According to r2SCAN+rVV10, ordered MgI₁.₅Br₀.₅ (C2/m) has a calculated direct gap E_g^dir of 4.12 eV and a calculated E_gap with SO coupling of 3.73 eV.
At the PET-OMat-S (machine-learned potential) level, CsRb2Au3Sb2 (R-3m) shows a minimum optical phonon frequency ω_min at the Γ point (imaginary modes negative) of 28.74 cm-1.
At the HSE06 level, TiTaFePt (F-43m) (remark: doubtful: it includes the strain energy of another functional's geometry) shows an E_f of -0.4 eV atom⁻¹.
According to PBEsol, ordered Hg₀.₂₅Zn₀.₇₅S (R3m) (remark: doubtful) has a ⟨ε_∞⟩ of 7.133 and a n_∞ (orientational average) of 2.671.
According to Meep, on r2SCAN, GaCu₄Tb (Cmmm) has a polarization extinction ratio (PER) of the wire grid at 248 nm of 25.5 dB and a pass-axis transmittance of the wire grid at 248 nm of 46 %.
According to G0W0+BSE, Ga₃YB₄O₁₂ (R32) (under 16 GPa) has a binding energy E_bind of the lowest momentum-direct exciton of 0.984 eV and a real part of the complex refractive index at 589 nm with excitonic effects of 1.829.
According to r²SCAN, VCoCuAl (F-43m) has an optical dielectric constant (real part, 633 nm) of 6.2 and an Im(ε) at 633 nm of 16.
According to r²SCAN, La8Ru3Ir (Cm) has a La 5d orbital occupancy per atom of 2.0, a lanthanum 5d band centre (filled states only, Fermi level at zero) of -1.89 eV, a La 4f orbital occupancy per atom of 0.2, a lanthanum 4f band centre (filled states only, Fermi level at zero) of -1.96 eV, a Ru 4d orbital occupancy per atom of 7.4 and a ruthenium 4d band centre (filled states only, Fermi level at zero) of -2.37 eV.
At the r2SCAN with HSE06 band edges level, a Sc monovacancy (V_Sc) in ordered Sc₀.₅Al₀.₅N (Pmc2₁) (growth conditions giving the lowest defect formation energy) shows an E_form (E_F at midgap) of 5.17 eV.
At the r²SCAN level, Mg6PtAu (R-3m) shows an avg. Bader vol. (Mg) of 6.8 Å³, an avg. Bader vol. (Pt) of 52.9 Å³ and an avg. Bader vol. (Au) of 49.7 Å³.
According to r²SCAN, SrAg2Ga2 (I4/mmm) has an avg. Bader vol. (Sr) of 19.6 Å³, an avg. Bader vol. (Ag) of 23.7 Å³ and an avg. Bader vol. (Ga) of 21.2 Å³.
According to r²SCAN, Rh₂La₃Ca (C2/m) has a net magnetic moment μ of 0.1 μB per atom.
At the r²SCAN level, TmSeO₃F (P2₁/c) (T = 300 K) shows an a-axis κ_ph within one 100 nm crystallite of 2.5 W/(m K), an intragrain lattice thermal conductivity along b for a grain size of 100 nm of 2.0 W/(m K) and a phonon thermal conductivity in the c direction inside one 100 nm grain of 2.0 W/(m K).
At the GFN1-xTB (tight binding) level, Al₂GaPAs₂ (I4̄m2) (+1.2% isotropic strain within the (001) plane) shows a strain-induced change in total energy of 1.721 meV atom⁻¹ and an average in-plane stress (tensile positive) of 1.032 GPa.
At the r2SCAN shifted to the HSE06 gap level, PuMg₂Ca₂N₄ (C2/m) shows a 589 nm refractive index for polarization 18° off the c-axis of 2.50, a RI at 589 nm (vibration direction 19° from b) of 2.80 and a 589 nm refractive index along an indicatrix axis inclined at 28° to a of 3.03.
At the HSE06 + SOC level, holes in InAlAs2 (R3m) shows a maximum power factor divided by relaxation time at 300 K of 5.8 ×10¹⁰ W/(m K² s), a maximum power factor divided by relaxation time at 600 K of 20 ×10¹⁰ W/(m K² s) and a maximum power factor divided by relaxation time at 900 K of 39 ×10¹⁰ W/(m K² s).
At the r²SCAN level, LiBi3S5 (C2/m) shows a V/N of 24 Å³/atom.
At the r²SCAN level, AlMn₄CuSe₈ (F4̄3m) (T = 300 K) shows an ω at 50% κ_ph accumulation (100 nm grains) of 51 cm-1 and an ω at 90% κ_ph accumulation (100 nm grains) of 110 cm-1.
At the r²SCAN level, a neutral Co vacancy in ScMn2Co2Ni2Sb3 (I-4m2) (Co-rich) shows an E_f of -0.2 eV.
At the r²SCAN level, Ta2CuZn3 (P63/mmc) shows a spectral width of the hyperbolic regime of 0.00 eV and an average interband dielectric loss factor ε″ over the 800–2500 nm band of 46.
According to r²SCAN, Y5Mg2In15Sn2N24 (P3) has a D_calc of 6.35 g/cm3 and a cohesive energy E_c of 4.28 eV atom⁻¹.
At the r²SCAN level, IrCuAgO₄ (Imma) shows an E_f of -0.6 eV atom⁻¹.
At the r2SCAN+D3(BJ)-ATM level, a neutral Cd monovacancy (V_Cd) (site 3 of 6) in ordered CdSe₀.₅Te₀.₅ (Pmm2) (vs. pure elements, 24 atoms/cell) (remark: doubtful: the cell, or its vacuum, may be too small for this result) shows an E_f of 2.8 eV.
According to r²SCAN, Be₂₂W (Fd3̄m) has a N(E_F) including spin-orbit coupling of 0.16 per eV per atom and a cohesive energy E_c including the spin-orbit interaction of 4.00 eV atom⁻¹.
According to r2SCAN+rVV10, Pa2InSb3 (P-4m2) has a Pa 6d orbital occupancy per atom of 3.2, a Pa 5f orbital occupancy per atom of 1.6, a protactinium 5f band centre (filled states only, Fermi level at zero) of -1.08 eV, an In 5s orbital occupancy per atom of 1.1, an indium 5s band centre (filled states only, Fermi level at zero) of -5.31 eV and an In 5p orbital occupancy per atom of 1.8.
At the PBEsol level, a Cd-on-vanadium substitution (Cd_V) in L12 Pd₃V (on 1 of 8 sublattice sites) shows an energy of substitution of -0.7 eV.
According to r2SCAN+rVV10 with HSE06 band edges, an interstitial H atom (Hᵢ) in shcherbinaite (vanadia) has a FWHM at 300 K of the luminescence from hole capture by a centre of charge 0 of 0.42 eV.
At the r2SCAN's bands fitted to HSE06's (with spin-orbit coupling) level, PbSb₂Te₄ (R3̄m) (temperature: 600, bands: hse06, carriers: holes, doping: 19) shows a HSE06+SOC band gap of the bands used of 0.12 eV.
At the r2SCAN+rVV10 level, C₁₇H₁₃NO₄ (P2₁) shows a N 2p orbital occupancy per atom of 3.5 and a nitrogen 2p band centre (filled states only, valence band top at zero) of -6.33 eV.
At the r2SCAN+rVV10 level, TiZn₂Te₄ (P2₁/m) shows a V/N of 28 Å³/atom.
According to r²SCAN, SnGaIn₄ (C2/m) has a Ga-site V_zz of -5.19 ×10²¹ V/m², an EFG asymmetry parameter η at the Ga site of 0.32, a magnitude of the Ga quadrupole coupling constant of 21.5 MHz, a highest-frequency Ga NQR line of 10.9 MHz, a Sn-site V_zz of 0.76 ×10²¹ V/m² and an EFG asymmetry parameter η at the Sn site of 0.51.
According to r²SCAN, Zr5Zn4 (P63/mcm) (remark: metallic, and in good metals electrons carry most of the heat) has a ratio of bulk modulus to shear modulus of 2.13, a longitudinal acoustic velocity of 4.91 km/s, a shear wave velocity of 2.64 km/s, an average acoustic velocity of 2.95 km/s, a T_Debye of 328 K and a minimum lattice thermal conductivity of 0.79 W/(m K).